According to DFT-PBE, K₂PtP₂ (Cmcm) has a calculated lowest direct bandgap of 0.72 eV.
At the HSE06@PBE level, rock-salt AgCl (Fm-3m) (at 4 GPa) shows a calculated VBM–CBM gap of 2.35 eV. As measured, AgCl (Fm-3m) at ambient pressure has a band gap of 3.2 eV (indirect).
According to DFT-PBE, CeO (Fm-3m) has a ρ_calc of 8.36 g/cm3, an E_compound − E_competing phases of -90 meV atom⁻¹, an E_coh of 6.60 eV atom⁻¹ and a DOS at the Fermi level of 1.19 per eV per atom. In the lab, it shows a density of 7.9 g/cm³.
At the DFT-HSE06 level, RbTaF₆ (R3̄) shows a calculated lowest direct bandgap of 8.70 eV, a ρ_calc of 4.40 g/cm3 and an E_compound − E_competing phases of -60 meV atom⁻¹.